Simulation summary

CaGa$_{4}$Se$_{7}$ (space group Pmn2$_{1}$); r2SCAN+rVV10; enthalpy of formation -0.92 eV per atom
Ca$_{3}$Ga$_{2}$Si$_{3}$O$_{12}$ garnet (110) surface; r2SCAN meta-GGA; surface ionization potential (IP) 6.00 eV
Y$_{2}$C (space group P6$_{3}$/mmc); HISS; calculated energy band gap 0.00 eV; vs expt.: Y2C (R-3m): band gap = 0 eV (metallic, no gap)
ScZrNi$_{2}$Al$_{4}$ (space group Amm2); r2SCAN meta-GGA; plasma frequency 3.3 eV; RMS Fermi speed 0.51 ×10⁶ m/s; logarithmic average phonon frequency ω$_{log}$ 23 meV; root-mean-square phonon energy ħω_2 weighted by electron–phonon coupling 26 meV; λ⟨ω²⟩ 120 meV²; median phonon energy weighted by α²F(ω)/ω 22 meV
C$_{9}$H$_{12}$N$_{2}$O$_{4}$ (space group P2$_{1}$); r2SCAN+rVV10; energy separation ΔE to the next valence band 0.00 eV
V$_{2}$AlC(0001) [P6$_{3}$/mmc]/Ga$_{2}$AsP(100) [P-4m2] [zincblende (110)] interface; r2SCAN+rVV10; shortest distance across the interface 2.29 angstrom; interfacial dipole shift 0.38 eV
LaEuTe$_{2}$ (space group R-3m); r2SCAN+rVV10; Eu NQCC (absolute value) 1.59 MHz; position of the highest-frequency peak in the europium NQR spectrum 0.477 MHz
C14H16CdCl4N2 (space group P21/c); r2SCAN+rVV10; calculated energy band gap 2.75 eV
Sc$_{3}$CrRu$_{4}$ (space group P4/mmm); r2SCAN meta-GGA; average Sc Bader charge 1.47 e; average Cr Bader charge 0.82 e; average Ru Bader charge -1.31 e
YNbP2 (space group R-3m); DFT-LDA; enthalpy of formation -1.24 eV per atom
Cu$_{2}$CdGeS$_{4}$ (100) surface (space group I-42m), 8.2-Å-thick slab; r2SCAN meta-GGA; conduction band minimum below the vacuum level 5.10 eV
MoPt2 (space group Immm), (011) surface, ending in Pt over Mo; r2SCAN meta-GGA; work function 5.35 eV
CdGa$_{2}$Cl$_{8}$ (space group C2/m); r2SCAN+rVV10; 4d orbital population per Cd atom (occupied states) 10; normalized first moment of the occupied Cd 4d projected density of states about the VBM -6.70 eV; 4s orbital population per Ga atom (occupied states) 0.9; normalized first moment of the occupied Ga 4s projected density of states about the VBM -7.66 eV; 4p orbital population per Ga atom (occupied states) 1.5; 3p orbital population per Cl atom (occupied states) 5.4
CdH$_{10}$C$_{8}$O$_{12}$ (space group P-1); r2SCAN+rVV10; m$_{h}$* at 25° from [1−10] 1.1 mₑ; m$_{h}$ at 8° to [001] 2.0 mₑ
MgNi$_{4}$Sb$_{2}$ (space group I4/mcm); a learned potential, on a structure that the potential relaxed and DFT didn't; mean atomic volume of the structure optimised with a machine-learned potential and not with DFT 15.39 Å³/atom; formation energy from a machine-learning potential on its own relaxed structure without DFT relaxation -0.278 eV per atom; energy relative to competing phases from a machine-learning potential, on a geometry optimized with the potential but not with DFT 55 meV/atom
TlICl4 (space group Fddd); r2SCAN+rVV10; formation energy relative to the convex hull 60 meV/atom; cohesive energy E$_{c}$ 2.16 eV per atom; density 4.15 g cm⁻³; formation enthalpy with spin-orbit coupling -0.621 eV per atom